DFT results

w-BN (space group P63mc) was studied in AM05, where its volume of the conventional unit cell (Z = 2) equals 23.50 Å³. Within r2SCAN, Sr2ZnS3 (space group Pnma) is found to have a volume of the conventional unit cell (Z = 4) of 567.6 Å³.